Simulation summary

anatase (O₂Ti), at 7.5 GPa by GGA-PBEsol => volume strain ε_V -3.937 %
Al2SiCN2 (P63mc) by r²SCAN => density ρ 3.25 g cm⁻³, energy relative to the most stable decomposition products 30 meV atom⁻¹, atomisation energy per atom 6.00 eV/atom
MnSbF8 (C2) by HSE06 => net magnetization 0.00 μB/atom
ScAlN2 (P3m1), on the lattice of GaAlN2 by GGA-PBE => ε_s 10.5
Mo₂O₁₅Te₂W (P1, #1) by r²SCAN => ΔE_f -1.61 eV/atom
BGaH₄ (R3m, #160) by r²SCAN => cell volume per atom 10.7 Å3/atom
Ti2Pt2GeSi (P-4m2) by GGA-PBE => lattice parameter along the a axis 4.202 Å, unit-cell parameter c 5.948 Å, density ρ 9.276 g cm⁻³, mean NN distance 2.566 Å, average distance from Pt to its 8 nearest neighbors 2.574 Å
ordered Mg₀.₈₇₅Zn₀.₁₂₅ (P6̄m2, #187) by LAK (remark: doubtful: it includes the strain energy of another functional's geometry) => enthalpy of mixing ΔH_mix with respect to pure P63/mmc zinc and P63/mmc magnesium -1.635 meV atom⁻¹
niningerite (MgS), +3% uniaxial strain along [001] by HSE06@PBE => computed min. direct gap 4.699 eV
LiO₆TaW (P4̄2₁m, #113) by r²SCAN => ε_s 39.7
Na₂O₄SiZn (Pc, #7) by r²SCAN => density ρ 3.39 g cm⁻³, energy relative to the most stable decomposition products -19 meV atom⁻¹, atomisation energy per atom 4.80 eV/atom [measured: density 3.4 g/cm³ (single crystal)]
BaHf₂O₆Sn (R3m, #160) by r2SCAN+rVV10 => DOS effective mass of electrons m_de 1.86 m₀, effective electron mass m_n* in the direction of lowest mass 0.82 m₀, electron effective mass in the heaviest direction 0.82 m₀, energy of the next band above the CBM at the same k-point, relative to the CBM 0.00 eV, m*_DOS,h 8.03 m₀, smallest principal effective mass of holes 1.15 m₀